{"compound": "CoEu3O4", "space_group": "Pm-3m, no. 221", "method": "r²SCAN", "remark": "another spin order may be lower", "magnetic moment [μB per formula unit]": 22.07}
{"compound": "Zr9SiAs8", "space_group": "R-3, no. 148", "method": "r²SCAN", "magnetic moment [μB per formula unit]": 0.00}
{"compound": "AgO4F", "space_group": "C2/m, no. 12", "method": "r2SCAN+rVV10", "magnetic moment [μB per formula unit]": 0.00}
{"compound": "ZnAgMn", "space_group": "Pnma, no. 62", "method": "r²SCAN", "magnetic moment [μB per formula unit]": 4.20}
{"compound": "HgGa2Se3", "space_group": "P21/m", "method": "r2SCAN+D4", "magnetic moment [μB per formula unit]": 0.00}
{"compound": "PtCoMo6", "space_group": "Pm-3, no. 200", "method": "PBE", "remark": "another spin order may be lower", "magnetic moment [μB per formula unit]": 1.81}
{"compound": "CrMnZnTe3", "space_group": "P4mm, no. 99", "method": "r2SCAN+rVV10", "magnetic moment [μB per formula unit]": 0.00}
{"compound": "Cu16LuB15S32", "space_group": "P-4, no. 81", "method": "B3LYP", "magnetic moment [μB per formula unit]": 0.00}